## CoN (space group F-43m)
r²SCAN results
unit cell volume: 76.88 Å³
number of formula units Z: 4

## Rb3ScS3 (space group C2/m)
r2SCAN+rVV10 results
unit cell volume: 934.4 Å³
number of atoms in the cell: 28

## monoclinic O5PSb (space group C2/c)
r2SCAN+rVV10 results
unit cell volume (Z = 4): 344.1 Å³
volume per atom: 12.29 Å³

## CsBaBr3 (space group R3c)
r2SCAN+rVV10 results
unit cell volume (hexagonal axes): 1366 Å³
number of formula units Z: 6

## tetragonal MnZn8 (space group I4/mmm)
r²SCAN results
unit cell volume (Z = 2): 253.1 Å³

## orthorhombic PbSSe3Sn3 (space group Amm2)
r²SCAN results
unit-cell volume (Z = 2): 440.7 Å³

## tetragonal CoOY3 (space group P4/mbm)
GGA-PBEsol results
unit cell volume (Z = 2): 190.0 Å³
volume per atom: 19.00 Å³

## cubic GeO6Sr2Zr (space group Fm-3m)
r²SCAN results
cell volume V (40 atoms): 498.0 Å³
volume per atom: 12.45 Å³

## WMoSe4 (space group P-3m1)
vdW-DF2 results
volume of the unit cell: 281.5 Å³
number of atoms in the cell: 12
volume per atom: 23.45 Å³

## monoclinic Ga3SbSe2Te4 (space group Pm)
MACE-MPA-0+D3(BJ) (machine-learned potential) results
remark: doubtful: it relaxed to a cell whose proportions differ from the given one's by over 8%
cell volume: 261.9 Å³
number of atoms in the cell: 10
volume per atom: 26.19 Å³

## Ir2TiGe (space group I4/mmm)
r²SCAN results
volume of the conventional unit cell: 115.0 Å³
number of formula units Z: 2
volume per atom: 14.38 Å³

## monoclinic Be2H7La (space group P21/m)
r²SCAN results
cell volume (20 atoms): 173.4 Å³